r²SCAN with HSE06 band edges predicts that substitutional Si on the Al site in SrAl2GeO6 (space group C2/c) (Δμ at the growth limit of lowest defect ΔHf) (remark: further charges may be stable) has a defect formation energy with EF halfway between the VBM and CBM of -0.15 eV.

r²SCAN with HSE06 band edges predicts that an In antisite on the Al site in ordered In0.5Al0.5P (space group I-42d) (Δμ at the growth limit of lowest defect ΔHf) has a defect formation energy with EF halfway between the VBM and CBM of 0.11 eV.

r²SCAN with HSE06 band edges predicts that a native O interstitial in ordered Mg0.75Hg0.25O (space group Cmmm) (chemical potentials set by the host's decomposition products) (remark: further charges may be stable) has a defect formation energy with EF halfway between the VBM and CBM of 2.09 eV.

r²SCAN with HSE06 band edges gives a Fe interstitial defect in Si2(CN2)N2 (space group Aea2) (chemical potentials set by the host's decomposition products) a defect formation energy with EF halfway between the VBM and CBM of 3.03 eV.

r²SCAN+rVV10 with HSE06 band edges gives Sb on Sn's site in Cu2CdSnTe2S2 (space group Fmm2) (in the growth that favours it most) a defect formation energy with EF halfway between the VBM and CBM of 0.83 eV.

r²SCAN+rVV10 with HSE06 band edges gives a Sn-site vacancy in CdSnSbP (space group Cc) (Δμ at the growth limit of lowest defect ΔHf) a defect formation energy with EF halfway between the VBM and CBM of 1.34 eV.

r²SCAN with HSE06 band edges gives interstitial H in AgCd2AlO4 (space group I-42m) (in equilibrium with the phases into which the crystal would decompose) a defect formation energy with EF halfway between the VBM and CBM of 0.15 eV.

r²SCAN with HSE06 band edges predicts that a Zn antisite on the Sn site in barium zinc tin oxide (BaZn3Sn4O12) (space group Im-3) (Δμ at the growth limit of lowest defect ΔHf) has a defect formation energy with EF halfway between the VBM and CBM of 2.89 eV.

r²SCAN with HSE06 band edges predicts that a F-site vacancy in BaPbF6 (barium hexafluoroplumbate) (space group R-3) (Δμ at the growth limit of lowest defect ΔHf) has a defect formation energy with EF halfway between the VBM and CBM of 0.60 eV.

r²SCAN+rVV10 with HSE06 band edges gives Ca vacancy in CaCdSn2Se4 (space group P2/m) (in the growth that favours it most) a defect formation energy with EF halfway between the VBM and CBM of -0.04 eV.

r²SCAN+rVV10 with HSE06 band edges gives a Sb-site vacancy in ordered In0.5Al0.5Sb (space group R3m) (Wyckoff 3a (0, 0, 0.62), at the chemical potential limit that most favors the defect) (remark: further charges may be stable) a defect formation energy with EF halfway between the VBM and CBM of 1.62 eV.

r²SCAN with HSE06 band edges gives a Mg-site vacancy in magnesium platinum oxide (MgPt3O6) (space group Cmmm) (chemical potentials set by the host's decomposition products) (remark: further charges may be stable) a defect formation energy with EF halfway between the VBM and CBM of 1.46 eV.

r²SCAN+rVV10 with HSE06 band edges gives an In-site vacancy in silver cadmium indium sulfide (AgCd2InS4) (space group I-42m) (Δμ at the growth limit of lowest defect ΔHf) (remark: further charges may be stable) a defect formation energy with EF halfway between the VBM and CBM of 2.76 eV.

r²SCAN with HSE06 band edges predicts that N on S's site in Na3AsS3 (space group P213) (in the growth that favours it most) has a defect formation energy with EF halfway between the VBM and CBM of 2.71 eV.

r²SCAN with HSE06 band edges predicts that Sr on Ag's site in Ag6SiO4(SeO4) (space group I41/amd) (site 8e at 0 0.25 0.11, in equilibrium with the phases into which the crystal would decompose) has a defect formation energy with EF halfway between the VBM and CBM of 1.70 eV.

r²SCAN with HSE06 band edges gives a N-site vacancy in Ca(N3)2 (calcium azide) (space group Fddd) (16g site at fractional coordinates 0.12, 0.12, 0.5, in equilibrium with the competing phases the host would decompose into) a defect formation energy with EF halfway between the VBM and CBM of -0.48 eV.

r²SCAN with HSE06 band edges gives a H interstitial defect in Ag3Sn2Si3P6 (space group I-43m) (Δμ at the growth limit of lowest defect ΔHf) (remark: further charges may be stable) a defect formation energy with EF halfway between the VBM and CBM of 1.55 eV.

r²SCAN with HSE06 band edges predicts that Ta vacancy in TaVO5 (space group P21/c) (site 4e at 0.44 0.75 0.8, in the growth that favours it most) (remark: further charges may be stable) has a defect formation energy with EF halfway between the VBM and CBM of 7.34 eV.

r²SCAN with HSE06 band edges gives an As-site vacancy in vanadium ruthenium arsenide (VRuAs) (space group F-43m) (Δμ at the growth limit of lowest defect ΔHf) a defect formation energy with EF halfway between the VBM and CBM of 3.82 eV.

r²SCAN with HSE06 band edges gives substitutional Li on the Zn site in ordered Cd0.75Zn0.25S (space group P-43m) (Δμ at the growth limit of lowest defect ΔHf) a defect formation energy with EF halfway between the VBM and CBM of 0.32 eV.

r²SCAN+rVV10 with HSE06 band edges predicts that substitutional N on the Se site in CsAsSe2 (space group Pbca) (8c site at fractional coordinates (0.02, 0.63, 0.72), growth optimized for forming this defect) has a defect formation energy with EF halfway between the VBM and CBM of 2.42 eV.

r²SCAN with HSE06 band edges predicts that a S antisite on the Te site in LaCuTeS (space group P21/c) (Δμ at the growth limit of lowest defect ΔHf) has a defect formation energy with EF halfway between the VBM and CBM of 0.30 eV.

r²SCAN with HSE06 band edges gives substitutional S on the O site in PdB2O4 (space group I-42d) (crystallographic site 16e at (0.07, 0.66, 0.25), synthesis conditions most favoring the defect) a defect formation energy with EF halfway between the VBM and CBM of 4.36 eV.

r²SCAN with HSE06 band edges gives a H interstitial defect in α-zinc pyrovanadate (Δμ at the growth limit of lowest defect ΔHf) a defect formation energy with EF halfway between the VBM and CBM of -0.07 eV.

r²SCAN with HSE06 band edges gives an O-site vacancy in Mg2(SeO3)F2 (space group Pnma) (4c site at fractional coordinates (0.16, 0.25, 0.1), growth optimized for forming this defect) (remark: further charges may be stable) a defect formation energy with EF halfway between the VBM and CBM of 2.17 eV.

r²SCAN+rVV10 with HSE06 band edges gives Cl on S's site in SbPS4 (space group P-1) (site 2i at 0.24 0.63 0.66, in the growth that favours it most) a defect formation energy with EF halfway between the VBM and CBM of 0.82 eV.

r²SCAN with HSE06 band edges predicts that Li on Sr's site in Sr2Hf3O8 (space group C2/m) (in the growth that favours it most) has a defect formation energy with EF halfway between the VBM and CBM of 0.47 eV.

r²SCAN with HSE06 band edges predicts that F vacancy in KSrF3 (space group Pmmn) (site 2b at 0.25 0.75 0.09, in the growth that favours it most) (remark: By its imaginary polar vibration the perfect crystal would distort at 0 K, and these numbers are for the undistorted form) has a defect formation energy with EF halfway between the VBM and CBM of -2.09 eV.

r²SCAN with HSE06 band edges gives interstitial O in SrV2O6 (space group C2/m) (in the growth that favours it most) (remark: The perfect crystal gains by a distortion that a defect or a carrier set off in another calculation, so it is probably unstable at 0 K, and these numbers are for the undistorted form) a defect formation energy with EF halfway between the VBM and CBM of 1.56 eV.

r²SCAN+rVV10 with HSE06 band edges gives interstitial Mg in BaMg2Sb2 (space group P-3m1) (in the growth that favours it most) (remark: further charges may be stable) a defect formation energy with EF halfway between the VBM and CBM of 0.59 eV.

r²SCAN with HSE06 band edges gives an O-site vacancy in Cd3(AsO4)2 (cadmium arsenate) (space group P21/c) (crystallographic site 4e at (0.12, 0.56, 0.11), synthesis conditions most favoring the defect) (remark: further charges may be stable) a defect formation energy with EF halfway between the VBM and CBM of -0.33 eV.

r²SCAN+rVV10 with HSE06 band edges gives a native Cu interstitial in chalcostibite copper antimony disulfide (Δμ at the growth limit of lowest defect ΔHf) a defect formation energy with EF halfway between the VBM and CBM of 1.11 eV.